DFT results

Compound, Space group, Theory, Result
Tl₂Ag₂PdO₆, #12, r²SCAN, nearest neighbours (Pd–O) 1.99 Å; nearest neighbours (Ag–O) 2.10 Å; nearest neighbours (Tl–O) 2.25 Å
Y₆NiIr, #26, r²SCAN, nearest neighbours (Y–Ir) 2.72 Å; nearest neighbours (Y–Ni) 2.74 Å
ZrZn₂Ga₃, #65, r²SCAN, nearest neighbours (Zn–Zn) 2.70 Å; nearest neighbours (Zn–Ga) 2.72 Å; nearest neighbours (Zr–Ga) 2.82 Å
NbIn, #139, r²SCAN, nearest neighbours (Nb–Nb) 2.80 Å; nearest neighbours (Nb–In) 2.97 Å
BaRhPt₂Ga₄, #166, r²SCAN, nearest neighbours (Pt–Ga) 2.60 Å; nearest neighbours (Rh–Ga) 2.62 Å; nearest neighbours (Ba–Ga) 3.34 Å
Ba₂ZnMoN₄, #59, r²SCAN, nearest neighbours (Mo–N) 1.84 Å; nearest neighbours (Zn–N) 2.04 Å; nearest neighbours (Ba–N) 2.70 Å
Na₂CuMgF₆, #14, r²SCAN+U, nearest neighbours (Cu–F) 1.90 Å; nearest neighbours (Mg–F) 1.96 Å; nearest neighbours (Na–F) 2.28 Å
niobium monosulfide (NbS), #8, r²SCAN, nearest neighbours (Nb–S) 2.44 Å
Ba4Nb2O9, P-3m1, r²SCAN, nearest neighbours (Nb–O) 1.88 Å; nearest neighbours (Ba–O) 2.60 Å
FrAmO₂(NO₃)₃, #167, r²SCAN, nearest neighbours (N–O) 1.22 Å; nearest neighbours (Am–O) 1.72 Å; nearest neighbours (Fr–O) 3.26 Å
Li3MoBr8, P2, r²SCAN+U+rVV10, nearest neighbours (Mo–Br) 2.49 Å; nearest neighbours (Li–Br) 2.52 Å
Ba4TiP4, P42/nmc, r²SCAN+rVV10, nearest neighbours (Ti–P) 2.40 Å; nearest neighbours (Ba–P) 3.28 Å
C₆H₆Au₂N₄Sn, #15, r²SCAN+rVV10, nearest neighbours (C–H) 1.09 Å; nearest neighbours (C–N) 1.16 Å; nearest neighbours (Au–C) 1.97 Å; nearest neighbours (Sn–C) 2.11 Å
C₁₆H₉F₄IN₄O, #2, r²SCAN+rVV10, nearest neighbours (C–C) 1.38 Å; nearest neighbours (C–I) 2.09 Å
Pt3ZnSi5, C2/c, r²SCAN, nearest neighbours (Pt–Si) 2.44 Å; nearest neighbours (Pt–Zn) 2.55 Å
C₂H₉GeNO, #62, r²SCAN+rVV10, nearest neighbours (H–C) 1.09 Å; nearest neighbours (N–C) 1.45 Å; nearest neighbours (N–O) 1.45 Å; nearest neighbours (H–Ge) 1.52 Å